[r²SCAN] SrRh₂Zn₃ in P6/mmm, no. 191: interband part of Im ε(ω) at a photon energy of 3 eV = 12, interband part of Im ε(ω) at a photon energy of 5 eV = 4.4
[r²SCAN] VSiP in C2/m, no. 12: interband part of Im ε(ω) at a photon energy of 0.5 eV = 5.2, interband part of Im ε(ω) at a photon energy of 0.75 eV = 6.9, interband part of Im ε(ω) at a photon energy of 1 eV = 13, interband part of Im ε(ω) at a photon energy of 1.25 eV = 17, interband part of Im ε(ω) at a photon energy of 1.5 eV = 27, interband part of Im ε(ω) at a photon energy of 2 eV = 28
[r²SCAN] Ba2Rh3AuSn4 in P-4m2: interband part of Im ε(ω) at a photon energy of 3 eV = 6.4, interband part of Im ε(ω) at a photon energy of 5 eV = 6.3
[r²SCAN] CuInSn in C2/m, no. 12: interband part of Im ε(ω) at a photon energy of 3 eV = 9.3, interband part of Im ε(ω) at a photon energy of 5 eV = 3.7
[r²SCAN] ZrN in P63/mmc: interband part of Im ε(ω) at a photon energy of 0.5 eV = 6.9, interband part of Im ε(ω) at a photon energy of 0.75 eV = 6.8, interband part of Im ε(ω) at a photon energy of 1 eV = 6.5, interband part of Im ε(ω) at a photon energy of 1.25 eV = 5.5, interband part of Im ε(ω) at a photon energy of 1.5 eV = 5.1, interband part of Im ε(ω) at a photon energy of 2 eV = 4.7
[r²SCAN] VMn4Al3 in P4/mmm: interband part of Im ε(ω) at a photon energy of 3 eV = 15, interband part of Im ε(ω) at a photon energy of 5 eV = 7.0
[r2SCAN+rVV10] Ba₂AgAu₃Sb₄ in P-4m2, no. 115: interband part of Im ε(ω) at a photon energy of 0.5 eV = 42, interband part of Im ε(ω) at a photon energy of 0.75 eV = 23, interband part of Im ε(ω) at a photon energy of 1 eV = 17, interband part of Im ε(ω) at a photon energy of 1.25 eV = 9.6, interband part of Im ε(ω) at a photon energy of 1.5 eV = 10, interband part of Im ε(ω) at a photon energy of 2 eV = 15
[r²SCAN] Sr₂AgAu₃Al₄ in P-4m2, no. 115: interband part of Im ε(ω) at a photon energy of 0.5 eV = 111, interband part of Im ε(ω) at a photon energy of 0.75 eV = 59, interband part of Im ε(ω) at a photon energy of 1 eV = 31, interband part of Im ε(ω) at a photon energy of 1.25 eV = 24, interband part of Im ε(ω) at a photon energy of 1.5 eV = 18, interband part of Im ε(ω) at a photon energy of 2 eV = 14
[r²SCAN] Sr₂Ni₂Zn₁₅ in R-3m, no. 166: interband part of Im ε(ω) at a photon energy of 3 eV = 11, interband part of Im ε(ω) at a photon energy of 5 eV = 5.0
[r²SCAN] MgPd₄Sb in C2/m, no. 12: interband part of Im ε(ω) at a photon energy of 3 eV = 9.6, interband part of Im ε(ω) at a photon energy of 5 eV = 5.1
[r²SCAN] La₁₂Ni₆Te in Im-3, no. 204: interband part of Im ε(ω) at a photon energy of 3 eV = 12, interband part of Im ε(ω) at a photon energy of 5 eV = 5.4
[r²SCAN] Y₂Ni₃CuSn₄ in P-4m2, no. 115: interband part of Im ε(ω) at a photon energy of 3 eV = 13, interband part of Im ε(ω) at a photon energy of 5 eV = 9.2
[r²SCAN] Ti₂Nb₂C₃ in C2/m, no. 12: interband part of Im ε(ω) at a photon energy of 0.5 eV = 48, interband part of Im ε(ω) at a photon energy of 0.75 eV = 33, interband part of Im ε(ω) at a photon energy of 1 eV = 31, interband part of Im ε(ω) at a photon energy of 1.25 eV = 29, interband part of Im ε(ω) at a photon energy of 1.5 eV = 26, interband part of Im ε(ω) at a photon energy of 2 eV = 18
[r²SCAN] CaAu12 in I4/mmm: interband part of Im ε(ω) at a photon energy of 0.5 eV = 105, interband part of Im ε(ω) at a photon energy of 0.75 eV = 47, interband part of Im ε(ω) at a photon energy of 1 eV = 31, interband part of Im ε(ω) at a photon energy of 1.25 eV = 25, interband part of Im ε(ω) at a photon energy of 1.5 eV = 17, interband part of Im ε(ω) at a photon energy of 2 eV = 8.1
[r²SCAN] MgRhAuZn in F-43m, no. 216: interband part of Im ε(ω) at a photon energy of 3 eV = 11, interband part of Im ε(ω) at a photon energy of 5 eV = 4.7
[r²SCAN] CaAu2Ga2 in I4/mmm: interband part of Im ε(ω) at a photon energy of 3 eV = 4.8, interband part of Im ε(ω) at a photon energy of 5 eV = 5.8
[r²SCAN] CsCl-type europium sulfide: interband part of Im ε(ω) at a photon energy of 3 eV = 5.2, interband part of Im ε(ω) at a photon energy of 5 eV = 4.8
[r2SCAN+rVV10] Nb2PdSe6 in C2/m: interband part of Im ε(ω) at a photon energy of 3 eV = 11, interband part of Im ε(ω) at a photon energy of 5 eV = 9.9
[r²SCAN] Eu₂Ge in Pnma, no. 62: interband part of Im ε(ω) at a photon energy of 3 eV = 12, interband part of Im ε(ω) at a photon energy of 5 eV = 6.1
[r2SCAN+rVV10] ordered HgTe₀.₅S₀.₅ in P-4m2, no. 115: interband part of Im ε(ω) at a photon energy of 3 eV = 7.3, interband part of Im ε(ω) at a photon energy of 5 eV = 9.6
[r²SCAN] La₈Zn₂Al in C2/m, no. 12: interband part of Im ε(ω) at a photon energy of 0.5 eV = 92, interband part of Im ε(ω) at a photon energy of 0.75 eV = 65, interband part of Im ε(ω) at a photon energy of 1 eV = 49, interband part of Im ε(ω) at a photon energy of 1.25 eV = 40, interband part of Im ε(ω) at a photon energy of 1.5 eV = 35, interband part of Im ε(ω) at a photon energy of 2 eV = 25
[r²SCAN] Ba₃Ag₄Ge₂ in C2/m, no. 12: interband part of Im ε(ω) at a photon energy of 0.5 eV = 51, interband part of Im ε(ω) at a photon energy of 0.75 eV = 31, interband part of Im ε(ω) at a photon energy of 1 eV = 21, interband part of Im ε(ω) at a photon energy of 1.25 eV = 14, interband part of Im ε(ω) at a photon energy of 1.5 eV = 20, interband part of Im ε(ω) at a photon energy of 2 eV = 13
[r²SCAN] YAgAl₃ in I-4m2, no. 119: interband part of Im ε(ω) at a photon energy of 0.5 eV = 50, interband part of Im ε(ω) at a photon energy of 0.75 eV = 24, interband part of Im ε(ω) at a photon energy of 1 eV = 28, interband part of Im ε(ω) at a photon energy of 1.25 eV = 23, interband part of Im ε(ω) at a photon energy of 1.5 eV = 23, interband part of Im ε(ω) at a photon energy of 2 eV = 23
[r²SCAN] Sr₃Rh₂Pd₂As₄ in P-3m1, no. 164: interband part of Im ε(ω) at a photon energy of 0.5 eV = 11, interband part of Im ε(ω) at a photon energy of 0.75 eV = 25, interband part of Im ε(ω) at a photon energy of 1 eV = 24, interband part of Im ε(ω) at a photon energy of 1.25 eV = 9.5, interband part of Im ε(ω) at a photon energy of 1.5 eV = 7.2, interband part of Im ε(ω) at a photon energy of 2 eV = 14
[r²SCAN] AgGaAl₂ in P4/mmm, no. 123: interband part of Im ε(ω) at a photon energy of 3 eV = 9.4, interband part of Im ε(ω) at a photon energy of 5 eV = 1.8
[r²SCAN] CaAgSn₂ in Cmcm, no. 63: interband part of Im ε(ω) at a photon energy of 3 eV = 16, interband part of Im ε(ω) at a photon energy of 5 eV = 5.0
[r²SCAN] LaBeH₅ in Imm2, no. 44: interband part of Im ε(ω) at a photon energy of 0.5 eV = 0.21, interband part of Im ε(ω) at a photon energy of 0.75 eV = 0.29, interband part of Im ε(ω) at a photon energy of 1 eV = 0.35, interband part of Im ε(ω) at a photon energy of 1.25 eV = 0.44, interband part of Im ε(ω) at a photon energy of 1.5 eV = 1.5, interband part of Im ε(ω) at a photon energy of 2 eV = 1.9
[r²SCAN] YMg₃Ru in P2₁/m, no. 11: interband part of Im ε(ω) at a photon energy of 3 eV = 11, interband part of Im ε(ω) at a photon energy of 5 eV = 4.2
[r²SCAN] YScPd₄Ga₂ in P-6m2, no. 187: interband part of Im ε(ω) at a photon energy of 0.5 eV = 86, interband part of Im ε(ω) at a photon energy of 0.75 eV = 31, interband part of Im ε(ω) at a photon energy of 1 eV = 21, interband part of Im ε(ω) at a photon energy of 1.25 eV = 14, interband part of Im ε(ω) at a photon energy of 1.5 eV = 11, interband part of Im ε(ω) at a photon energy of 2 eV = 8.6
[r²SCAN] Sc₂NiCu in P4/mmm, no. 123: interband part of Im ε(ω) at a photon energy of 3 eV = 8.4, interband part of Im ε(ω) at a photon energy of 5 eV = 7.5
[r²SCAN] LaIrSi in P6₃/mmc, no. 194: interband part of Im ε(ω) at a photon energy of 3 eV = 13, interband part of Im ε(ω) at a photon energy of 5 eV = 6.5
[r²SCAN] SrPd2As in Pnma: interband part of Im ε(ω) at a photon energy of 3 eV = 12, interband part of Im ε(ω) at a photon energy of 5 eV = 5.7